Simulation summary

Crystal, Symmetry, Case, Functional, Result, expt.
RaBaO2, P-3m1, -, DFT-r2SCAN, mass density 7.33 g/cm3; decomposition energy ΔEd (compound minus competing phases) 7 meV per atom; crystal binding energy relative to isolated atoms 4.93 eV per atom, -
SrBrCl, P4/nmm, no spin, r2SCAN+rVV10, mass density 3.68 g/cm3; crystal binding energy relative to isolated atoms 4.23 eV per atom, -
LuNi5P3, Cmcm, -, DFT-r2SCAN, mass density 8.16 g/cm3; decomposition energy ΔEd (compound minus competing phases) 54 meV per atom; crystal binding energy relative to isolated atoms 4.97 eV per atom; total DOS at the Fermi energy 0.46 per eV per atom, -
ScGa3O6, Pna21, -, DFT-r2SCAN, mass density 5.41 g/cm3; crystal binding energy relative to isolated atoms 5.47 eV per atom, -
Mn2FeO4Br, P4/nmm, -, DFT-PBE, mass density 3.75 g/cm3; decomposition energy ΔEd (compound minus competing phases) 101 meV per atom; crystal binding energy relative to isolated atoms 4.62 eV per atom, -
w-BN, P63mc, -, rev-vdW-DF2, mass density 3.464 g/cm3; average distance from each atom to its closest neighbor 1.565 Å; a-axis lattice constant 2.551 Å; c 4.221 Å; shortest distance between boron and a neighbouring atom 1.565 Å, "density = 3.49 g/cm³ (wurtzite, calculated from X-ray data), a = 2.55, c = 4.215 Å (wurtzite (B4), X-ray powder diffraction)"
NbPSe, Immm, -, DFT-r2SCAN, mass density 6.38 g/cm3; decomposition energy ΔEd (compound minus competing phases) 57 meV per atom; crystal binding energy relative to isolated atoms 4.95 eV per atom; total DOS at the Fermi energy 0.35 per eV per atom, -
CdRhF6, R-3, -, DFT-r2SCAN, mass density 4.99 g/cm3; decomposition energy ΔEd (compound minus competing phases) -45 meV per atom; crystal binding energy relative to isolated atoms 3.48 eV per atom, -
SnGeTe2, R3m, 4/4 superlattice, DFT-PBEsol, mass density 6.484 g/cm3; average distance from each atom to its closest neighbor 2.957 Å; a-axis lattice constant 4.295 Å; c 85.91 Å; mean separation ⟨d⟩ between germanium and its 6 closest neighbors 2.994 Å; mean separation ⟨d⟩ between tin and its 6 closest neighbors 3.132 Å, -
USb2, P4/nmm, -, r2SCAN+rVV10, mass density 9.71 g/cm3; decomposition energy ΔEd (compound minus competing phases) -65 meV per atom; crystal binding energy relative to isolated atoms 4.39 eV per atom; total DOS at the Fermi energy 0.57 per eV per atom, density = 10.04 g/cm³ (tetragonal)
CsTlO, F-43m, -, r2SCAN+rVV10, mass density 7.09 g/cm3; crystal binding energy relative to isolated atoms 3.04 eV per atom, -
NaMnGe2O6, C2/c, -, DFT-PBEsol, mass density 4.57 g/cm3, -
InGa2Se3, C2/m, -, r2SCAN+rVV10, mass density 5.14 g/cm3; decomposition energy ΔEd (compound minus competing phases) 16 meV per atom; crystal binding energy relative to isolated atoms 3.46 eV per atom, -
InMo3Se3, P63/m, -, DFT-r2SCAN, mass density 6.66 g/cm3; decomposition energy ΔEd (compound minus competing phases) -4 meV per atom; crystal binding energy relative to isolated atoms 4.36 eV per atom, -
Te2SO7, Pmn21, -, r2SCAN+rVV10, mass density 4.65 g/cm3; decomposition energy ΔEd (compound minus competing phases) -45 meV per atom; crystal binding energy relative to isolated atoms 4.07 eV per atom, density = 4.61 g/cm³ (calculated from X-ray cell)
LiCuMg2N2, R3m, -, DFT-r2SCAN, mass density 3.76 g/cm3; decomposition energy ΔEd (compound minus competing phases) 218 meV per atom; crystal binding energy relative to isolated atoms 3.51 eV per atom; total DOS at the Fermi energy 0.03 per eV per atom, -
Pr2InSb4, P-4m2, -, DFT-PBEsol, mass density 7.17 g/cm3; total DOS at the Fermi energy 0.30 per eV per atom, -
LiYPtGe, F-43m, -, DFT-PBE, mass density 8.01 g/cm3; crystal binding energy relative to isolated atoms 4.45 eV per atom; total DOS at the Fermi energy 0.49 per eV per atom, -
K2CdO2, Ibam, -, DFT-r2SCAN, mass density 3.83 g/cm3; decomposition energy ΔEd (compound minus competing phases) 26 meV per atom; crystal binding energy relative to isolated atoms 2.96 eV per atom, -
Cs2SrH2F2, Pbam, -, r2SCAN+rVV10, mass density 3.81 g/cm3; decomposition energy ΔEd (compound minus competing phases) 81 meV per atom; crystal binding energy relative to isolated atoms 3.35 eV per atom, -
Li2YSbS4, C2, -, DFT-r2SCAN, mass density 3.54 g/cm3; decomposition energy ΔEd (compound minus competing phases) 10 meV per atom; crystal binding energy relative to isolated atoms 4.14 eV per atom, -
HgZnO2, I-4m2, -, DFT-r2SCAN, mass density 7.56 g/cm3; decomposition energy ΔEd (compound minus competing phases) 123 meV per atom; crystal binding energy relative to isolated atoms 2.80 eV per atom, -
BaAuIn2, Cmcm, -, DFT-r2SCAN, mass density 8.16 g/cm3; decomposition energy ΔEd (compound minus competing phases) 28 meV per atom; crystal binding energy relative to isolated atoms 3.20 eV per atom; total DOS at the Fermi energy 0.46 per eV per atom, -
PbCoF8, R-3, -, DFT-r2SCAN, mass density 5.95 g/cm3; crystal binding energy relative to isolated atoms 3.31 eV per atom, -
Li7B2, P-3m1, -, DFT-r2SCAN, mass density 0.78 g/cm3; decomposition energy ΔEd (compound minus competing phases) 34 meV per atom; crystal binding energy relative to isolated atoms 2.68 eV per atom; total DOS at the Fermi energy 0.34 per eV per atom, -
CdClF, R-3m, -, DFT-r2SCAN, mass density 4.81 g/cm3; crystal binding energy relative to isolated atoms 2.94 eV per atom, -
K2NbVO6, Imm2, -, DFT-r2SCAN, mass density 4.14 g/cm3; crystal binding energy relative to isolated atoms 5.58 eV per atom, -
glaserite-type Rb3YV2O8, -, -, DFT-r2SCAN, mass density 3.91 g/cm3; decomposition energy ΔEd (compound minus competing phases) -32 meV per atom; crystal binding energy relative to isolated atoms 5.54 eV per atom, -
CrRuCl6, P-31m, -, r2SCAN+U, mass density 2.97 g/cm3; decomposition energy ΔEd (compound minus competing phases) 39 meV per atom, -
CaGa2As2, R-3m, -, DFT-PBE, mass density 4.62 g/cm3; decomposition energy ΔEd (compound minus competing phases) -23 meV per atom; crystal binding energy relative to isolated atoms 3.26 eV per atom; total DOS at the Fermi energy 0.015 per eV per atom, "CaGa2As2 (trigonal): density = 4.793 g/cm³ (200 K, calculated from X-ray cell)"
Ba(SH)(SeH), P-1, -, r2SCAN+rVV10, mass density 3.49 g/cm3; decomposition energy ΔEd (compound minus competing phases) 18 meV per atom; crystal binding energy relative to isolated atoms 3.58 eV per atom, -
Rb2NiPtF6, P4/mmm, -, r2SCAN+U, mass density 5.92 g/cm3, -